First-principles data

Task: estimate the r2SCAN meta-GGA result for BaCr2As2 in I4/mmm.
Answer: coefficient of thermal expansion (CTE) in the a direction at 300 K 16.5 ppm/K, coefficient of linear thermal expansion (CLTE) parallel to b at 300 K 16.5 ppm/K and α_c(300 K) 14.2 ppm/K

Q: What does r2SCAN meta-GGA give for delta-strontium metasilicate?
A: The coefficient of thermal expansion (CTE) in the a direction at 300 K is 6.8 ppm/K, the coefficient of linear thermal expansion (CLTE) parallel to b at 300 K is 5.8 ppm/K and the α_c(300 K) is 13.0 ppm/K.

Task: estimate the r2SCAN+rVV10 result for diyttrium carbide electride.
Answer: coefficient of thermal expansion (CTE) in the a direction at 300 K 8.8 ppm/K, coefficient of linear thermal expansion (CLTE) parallel to b at 300 K 8.8 ppm/K and α_c(300 K) 3.2 ppm/K

Task: estimate the r2SCAN meta-GGA result for scandium monogermanide in Cmcm.
Answer: coefficient of thermal expansion (CTE) in the a direction at 300 K 7.0 ppm/K, coefficient of linear thermal expansion (CLTE) parallel to b at 300 K 12.0 ppm/K and α_c(300 K) 15.2 ppm/K

Q: What does r2SCAN meta-GGA give for LaYO3 in P21/m?
A: The coefficient of thermal expansion (CTE) in the a direction at 300 K is 9.8 ppm/K, the coefficient of linear thermal expansion (CLTE) parallel to b at 300 K is 7.6 ppm/K and the α_c(300 K) is 10.4 ppm/K.
Measurements on LaYO3 (Pnma) find a linear thermal expansion coefficient of 11.4 10⁻⁶/K (doped with 10 mol% Sr, moist air, dilatometry).

Task: estimate the r2SCAN meta-GGA result for chalcopyrite CuBSe2 in I-42d.
Answer: coefficient of thermal expansion (CTE) in the a direction at 300 K 13.8 ppm/K, coefficient of linear thermal expansion (CLTE) parallel to b at 300 K 13.8 ppm/K and α_c(300 K) 0.9 ppm/K

Task: estimate the r2SCAN+rVV10 result for CdI2-type zirconium ditelluride.
Answer: coefficient of thermal expansion (CTE) in the a direction at 300 K 14.6 ppm/K, coefficient of linear thermal expansion (CLTE) parallel to b at 300 K 14.6 ppm/K and α_c(300 K) 18.0 ppm/K